DFT results

| Compound | Space group | Method | Remark | Result |
|---|---|---|---|---|
| Ir₅InAl₄ | P4/mmm, No. 123 | r²SCAN | metallic, and in good metals electrons carry most of the heat | κe (Wiedemann–Franz, 300 K) 100 W m-1 K-1; ratio of bulk modulus to shear modulus 2.09; speed of sound (longitudinal) 5.24 km s⁻¹; shear-wave speed cs 2.83 km s⁻¹; mean sound velocity vm 3.16 km s⁻¹; T_Debye 390 K; minimal lattice thermal conductivity (k_min) 1.0 W m-1 K-1 |
| SrYRu2Si2 | P4mm | r²SCAN | metallic, and in good metals electrons carry most of the heat | Wiedemann–Franz estimate of the electron thermal conductivity in PBEsol at 300 K 12 W m-1 K-1; ratio of bulk modulus to shear modulus 1.33; speed of sound (longitudinal) 4.47 km s⁻¹; shear-wave speed cs 2.74 km s⁻¹; mean sound velocity vm 3.02 km s⁻¹; T_Debye 324 K; minimal lattice thermal conductivity (k_min) 0.72 W m-1 K-1 |
| ScMgNi | Cmcm | r²SCAN | metallic, and in good metals electrons carry most of the heat | κe (Wiedemann–Franz, 300 K) 32 W m-1 K-1; ratio of bulk modulus to shear modulus 2.22; speed of sound (longitudinal) 5.18 km s⁻¹; shear-wave speed cs 2.75 km s⁻¹; mean sound velocity vm 3.07 km s⁻¹; T_Debye 345 K; minimal lattice thermal conductivity (k_min) 0.85 W m-1 K-1 |
| Ti₄GaC₂ | Cmcm, No. 63 | r²SCAN | metallic, and in good metals electrons carry most of the heat | κe (Wiedemann–Franz, 300 K) 23 W m-1 K-1; ratio of bulk modulus to shear modulus 1.48; speed of sound (longitudinal) 8.07 km s⁻¹; shear-wave speed cs 4.81 km s⁻¹; mean sound velocity vm 5.33 km s⁻¹; T_Debye 674 K; minimal lattice thermal conductivity (k_min) 1.8 W m-1 K-1 |